DFT results

EuH$_{2}$SiO$_{4}$ (space group I$\bar{4}$2d); r2SCAN; distance between the nearest hydrogen and oxygen atoms: 1.21 Å; distance between the nearest silicon and oxygen atoms: 1.64 Å; distance between the nearest europium and oxygen atoms: 2.57 Å
Ca$_{3}$ScRhO$_{6}$ (calcium scandium rhodium oxide) (space group R$\bar{3}$c); r2SCAN; distance between the nearest rhodium and oxygen atoms: 2.04 Å; distance between the nearest scandium and oxygen atoms: 2.13 Å; distance between the nearest calcium and oxygen atoms: 2.32 Å
Ba$_{2}$CuMgMo$_{2}$F$_{14}$ (space group C2/c); r2SCAN+U; distance between the nearest copper and fluorine atoms: 1.91 Å; distance between the nearest magnesium and fluorine atoms: 1.99 Å; distance between the nearest molybdenum and fluorine atoms: 2.03 Å; distance between the nearest barium and fluorine atoms: 2.65 Å
MgRuP (space group P-62m); r2SCAN; distance between the nearest ruthenium and phosphorus atoms: 2.38 Å; distance between the nearest magnesium and phosphorus atoms: 2.62 Å
K$_{4}$PuO$_{5}$ (potassium plutonium oxide) (space group P$\bar{1}$); r2SCAN; distance between the nearest plutonium and oxygen atoms: 1.98 Å; distance between the nearest potassium and oxygen atoms: 2.61 Å
Pb3Bi2Se6 (space group R-3m); r2SCAN+rVV10; distance between the nearest bismuth and selenium atoms: 2.87 Å; distance between the nearest lead and selenium atoms: 3.04 Å
Ti-V-Mo compound Ti$_{3}$VMo (space group C2/m); r2SCAN; distance between the nearest titanium and molybdenum atoms: 2.63 Å; distance between the nearest vanadium and molybdenum atoms: 2.67 Å; distance between the nearest titanium and vanadium atoms: 2.73 Å
Pt-Hg compound PtHg (space group P4/mmm); r2SCAN; distance between the nearest platinum and mercury atoms: 2.88 Å
uranyl difluoride (UO$_{2}$F$_{2}$) (space group R$\bar{3}$m); r2SCAN+rVV10; distance between the nearest uranium and oxygen atoms: 1.75 Å; distance between the nearest uranium and fluorine atoms: 2.43 Å
Na$_{4}$Li$_{5}$(BO$_{3}$)$_{3}$ (space group C2/c); r2SCAN; distance between the nearest boron and oxygen atoms: 1.37 Å; distance between the nearest lithium and oxygen atoms: 1.87 Å; distance between the nearest sodium and oxygen atoms: 2.25 Å
RbSbTeO6 (space group P312); r2SCAN; distance between the nearest tellurium and oxygen atoms: 1.94 Å; distance between the nearest antimony and oxygen atoms: 2.00 Å; distance between the nearest rubidium and oxygen atoms: 2.91 Å
La-Zn-Sn-Bi compound La$_{2}$ZnSnBi$_{3}$ (space group P$\bar{4}$m2); r2SCAN+rVV10; distance between the nearest zinc and bismuth atoms: 2.76 Å; distance between the nearest tin and bismuth atoms: 3.22 Å; distance between the nearest lanthanum and bismuth atoms: 3.33 Å